Simulation summary

compound	symmetry	theory	calculated band gap Eg [eV]	measured
rhombohedral F6PdSr	R-3	r²SCAN	2.6	-
monoclinic Ca2CrO7V	Cm	HSE06	2.3	-
tetragonal BeTe2Zn	P-4m2	HSE06	2.5	-
AlN	Pbam	r²SCAN	4.7	AlN (phase not stated): band gap = 6.08 eV (2 K, strain-free, from free exciton energies)